Calculated properties

FrRb₂Br₃ (space group P3̄m1) by PBEsol → cell volume (6 atoms) 258.0 Å³
Ag₄Cl₅F₃ (space group Pm) by PBEsol → cell volume (12 atoms) 240.7 Å³, volume per atom 20.06 Å³
Sr₃P₂As₄I₄ (space group P3m1) by PBE → cell volume V (13 atoms) 483.6 Å³
MoOF₃ (space group Cmcm) by HSE06+D3 → unit cell volume 262.2 Å³, number of formula units Z 4
tetragonal SiS₂ (space group I4̄2d) by PBE+D3(BJ) → cell volume 255.1 Å³, number of atoms in the cell 12, volume per atom 21.26 Å³
Na3Li2ReO6 (space group C2/m) by r2SCAN → volume of the unit cell (Z = 2) 248.6 Å³, volume per atom 10.36 Å³
In (space group Im-3m) by r2SCAN → volume of the unit cell 53.28 Å³, number of atoms in the cell 2, volume per atom 26.64 Å³
Mg₂CuInS₄ (space group I4̄2m) by r2SCAN-L → unit cell volume 349.4 Å³, number of formula units Z 2
HfTiCu₃ (space group P4/nmm) by r2SCAN → conventional cell volume (10 atoms) 145.6 Å³, volume per atom 14.56 Å³
HfWO5 (space group Amm2) by PBEsol → conventional cell volume 196.6 Å³, number of atoms in the cell 14
NaHS (space group P21/m) by LDA → volume of the unit cell (Z = 2) 93.06 Å³
cubic CsSnCl3 (space group Pm-3m) by PBE → volume of the unit cell 178.5 Å³, number of formula units Z 1
Hf₃ZrO₈ (space group I4̄2m) by LAK → unit cell volume 272.5 Å³, number of formula units Z 2, volume per atom 11.36 Å³
V3Mo2 (space group R-3m) by LDA → unit cell volume (hexagonal axes, 15 atoms) 202.0 Å³, volume per atom 13.47 Å³
Ta3Co (space group Pm-3n) by PBE → volume of the conventional unit cell 131.2 Å³, number of atoms in the cell 8
Hg4SeSTe2 (space group I-4) by Stillinger-Weber (force field) → volume of the conventional unit cell 478.9 Å³, number of atoms in the cell 16